compound; symmetry; case; functional; remark; formation energy with Fermi level in mid gap [eV]
KSnPS4; P21/c; In on Sn's site, in the growth that favours it most; r2SCAN with HSE06 band edges; -; 0.87
SbPS4; P-1; interstitial S, in the growth that favours it most; r2SCAN+rVV10 with HSE06 band edges; -; 0.98
AlSiP3; Pnma, #62; silicon vacancy (V_Si), Δμ at the growth limit of lowest defect ΔHf; r2SCAN with HSE06 band edges; -; 2.25
Ag2SeO3; P21/c, #14; interstitial oxygen (O_i), in equilibrium with the host's decomposition products; r2SCAN with HSE06 band edges; further charges may be stable; 1.27
Mg2ZnS3 (magnesium zinc sulfide); Cc, #9; interstitial hydrogen (H_i), Δμ at the growth limit of lowest defect ΔHf; r2SCAN with HSE06 band edges; -; 1.86
NaCuTiS3 (sodium copper titanium sulfide); Pnma, #62; titanium vacancy (V_Ti), Δμ at the growth limit of lowest defect ΔHf; r2SCAN with HSE06 band edges; further charges may be stable; 1.45
ordered Hg0.25Cd0.75Te; P-4m2, #115; interstitial cadmium (Cd_i), Δμ at the growth limit of lowest defect ΔHf; r2SCAN+rVV10 with HSE06 band edges; -; 1.24
ordered In0.25Al0.75Sb; P-43m, #215; antisite indium on the aluminum sublattice (In_Al), Δμ at the growth limit of lowest defect ΔHf; r2SCAN+rVV10 with HSE06 band edges; -; -0.01
BaWTeO5F2; P21/c, #14; interstitial hydrogen (H_i), Δμ at the growth limit of lowest defect ΔHf; r2SCAN with HSE06 band edges; -; 0.31
trigonal Te; P3121; interstitial Cu, in the growth that favours it most; r2SCAN+rVV10 with HSE06 band edges; -; 0.85
ordered MgTe0.25Se0.5S0.25; P-4m2, #115; fluorine dopant on a selenium site (F_Se), Δμ at the growth limit of lowest defect ΔHf; r2SCAN+rVV10 with HSE06 band edges; further charges may be stable; 1.42
SnS2 (tin sulfide); R-3m, #166; oxygen dopant on a sulfur site (O_S), Wyckoff position 6c at (0, 0, 0.14), growth conditions giving the defect its lowest formation energy; r2SCAN+rVV10 with HSE06 band edges; -; 0.70
BaAgTeF; P4/nmm; Dy on Ag's site, in the growth that favours it most; r2SCAN+rVV10 with HSE06 band edges; -; 3.84
CsK2Ho(PO4)2; P-3m1, #164; potassium vacancy (V_K), Δμ at the growth limit of lowest defect ΔHf; r2SCAN with HSE06 band edges; further charges may be stable; -0.72
alpha-SrSiO3; C2/c, #15; interstitial silicon (Si_i), Δμ at the growth limit of lowest defect ΔHf; r2SCAN with HSE06 band edges; further charges may be stable; 2.31
Zr2N2Se; P63/mmc, #194; interstitial hydrogen (H_i), Δμ at the growth limit of lowest defect ΔHf; r2SCAN with HSE06 band edges; further charges may be stable; 1.06